Q: What does DFT-r2SCAN give for Ca3WInAs5 in Cm?
A: The density is 5.27 g cm⁻³ and the decomposition energy ΔEd (compound minus competing phases) is 120 meV per atom.